Simulation summary

Ba₃Fe₂O₅Br₂ (I2₁3) | r²SCAN+U | net spin moment: 0.00 Bohr magnetons per atom